BaLaMnF7 (P2_1/c, #14) / HSE06 (remark: the magnetic order is undecided) / maximum on-site magnetic moment 4.25 μ_B / saturation magnetisation μ_0M_s 0.39 T / min(E_non-FM) − E_FM 0.0 meV per magnetic atom
TiNb3Se6 (P6322) / r2SCAN+rVV10 (remark: the magnetic order is undecided) / maximum on-site magnetic moment 0.83 μ_B / saturation magnetisation μ_0M_s 0.06 T / absolute DOS spin polarization at E_F 77 % / min(E_non-FM) − E_FM 2 meV per magnetic atom
AcMo6Se8 (R-3, #148) / r²SCAN (remark: the magnetic order is undecided) / maximum on-site magnetic moment 0.07 μ_B / saturation magnetisation μ_0M_s 0.03 T / absolute DOS spin polarization at E_F 22 % / min(E_non-FM) − E_FM 2 meV per magnetic atom
GdIrAl2 (Cmcm, #63) / r²SCAN / maximum on-site magnetic moment 7.12 μ_B / saturation magnetisation μ_0M_s 1.14 T / absolute DOS spin polarization at E_F 16 % / min(E_non-FM) − E_FM 22 meV per magnetic atom
Y4ZrRh6Ge6 (Im-3m) / r²SCAN / maximum on-site magnetic moment 0.56 μ_B / saturation magnetisation μ_0M_s 0.07 T / absolute DOS spin polarization at E_F 15 % / min(E_non-FM) − E_FM 22.3 meV per magnetic atom
EuMgIn11Al3F24 (Cmmm) / HSEsol (remark: the magnetic order is undecided) / maximum on-site magnetic moment 6.77 μ_B / saturation magnetisation μ_0M_s 0.12 T / min(E_non-FM) − E_FM 0.0 meV per magnetic atom
NbNiAl (Imma) / r²SCAN / maximum on-site magnetic moment 0.34 μ_B / saturation magnetisation μ_0M_s 0.00 T / absolute DOS spin polarization at E_F 0.00 % / min(E_non-FM) − E_FM -4 meV per magnetic atom
Tb2MnO4(PO4) (I-4m2, #119) / r2SCAN+rVV10 (remark: 4f moments left out; the magnetic order is undecided) / maximum on-site magnetic moment 1.43 μ_B / saturation magnetisation μ_0M_s 0.15 T / min(E_non-FM) − E_FM -1 meV per magnetic atom
CeMn2Si2C (P4/mmm, #123) / r²SCAN / maximum on-site magnetic moment 2.39 μ_B / saturation magnetisation μ_0M_s 0.00 T / absolute DOS spin polarization at E_F 0.00 % / min(E_non-FM) − E_FM -50 meV per magnetic atom
ScHfMn2Co4 (P4/mmm, #123) / r²SCAN / maximum on-site magnetic moment 3.40 μ_B / saturation magnetisation μ_0M_s 1.03 T / absolute DOS spin polarization at E_F 30 % / min(E_non-FM) − E_FM 119 meV per magnetic atom
LiGdMo2O8 (P2/c, #13) / r2SCAN+U (remark: the magnetic order is undecided) / maximum on-site magnetic moment 6.84 μ_B / saturation magnetisation μ_0M_s 0.00 T / min(E_non-FM) − E_FM 0.0 meV per magnetic atom
FeNb15O11 (P4/mmm, #123) / r²SCAN / maximum on-site magnetic moment 2.18 μ_B / saturation magnetisation μ_0M_s 0.00 T / absolute DOS spin polarization at E_F 0.00 % / min(E_non-FM) − E_FM -28.6 meV per magnetic atom